Formula	Symmetry	Theory	Result
Cr1 F3 O1	P4_1	r2SCAN+U	hole effective mass mh* in the (001) plane 19 m₀; hole effective mass along the c axis 38 m₀
Mn1 O7 P2	P-1	r2SCAN+U	m* of holes at 8° from the c-axis 2.6 m₀; hole mass mh at 28 degrees from [1−10] 7.8 m₀; mh at 28° to the (100) plane normal 8.8 m₀
Cl7 Hg2 K1 Rb2	I4/mmm	r2SCAN+rVV10	hole effective mass mh* in the (001) plane 0.77 m₀
ordered Sr0.5Ca0.5Br2	P2/m	r2SCAN+rVV10	effective hole mass mh along the reciprocal axis a* 0.64 m₀; hole effective mass along b 2.0 m₀; hole effective mass along the c axis 2.1 m₀
Cu1 Li2 O4 Sc1	I-4m2	r²SCAN	hole effective mass mh* in the (001) plane 0.54 m₀; hole effective mass along the c axis 6.8 m₀
YAu2(SO4)4	C2/m	r²SCAN	hole effective mass along b 3.3 m₀; hole mass mh at 13 degrees from [101] 3.9 m₀; hole mass mh at 11 degrees from [10−1] 42 m₀
Na3Sr2UTe6	C2/m	r2SCAN+rVV10	hole mass mh at 4 degrees from [101] 1.4 m₀; hole effective mass along b 2.0 m₀; hole mass mh at 5 degrees from [10−1] 2.5 m₀
Ba2 O21 Ta6 Te2	C2/m	r²SCAN	a-axis hole effective mass 2.0 m₀; hole effective mass along b 4.9 m₀
KVO2(HPO4)	Pbca	r²SCAN	hole effective mass along b 4.8 m₀; a-axis hole effective mass 13 m₀; hole effective mass along the c axis 38 m₀
Br6 Rb1 Ru1 Tl1	P312	r2SCAN+rVV10	hole effective mass mh* in the (001) plane 5.1 m₀; hole effective mass along the c axis 8.2 m₀
Au1 Cs3 I2	Immm	r2SCAN+rVV10	hole effective mass along b 1.1 m₀; a-axis hole effective mass 4.8 m₀
Y4OsCl4	C2/c	r2SCAN+rVV10	hole effective mass along the c axis 0.76 m₀; hole effective mass along b 8.4 m₀; a-axis hole effective mass 8.6 m₀
C30H22N2S6	P-1	r2SCAN+rVV10	mh at 5° to [100] 2.0 m₀; hole mass mh at 8° off the b-axis 3.4 m₀; hole effective mass perpendicular to the ab plane 40 m₀
Br9 Cs3 Fe2	P6_3/mmc	r2SCAN+U+rVV10	hole effective mass mh* in the (001) plane 1.7 m₀; hole effective mass along the c axis 19 m₀
Cl5 Cu1 K2 Sr1	Cmc2_1	r2SCAN+rVV10	a-axis hole effective mass 1.7 m₀; hole effective mass along the c axis 4.7 m₀
F6 Fe1 Ni1 Zn1	P4_2nm	r2SCAN+U	hole effective mass mh* in the (001) plane 38 m₀; hole effective mass along the c axis 10 m₀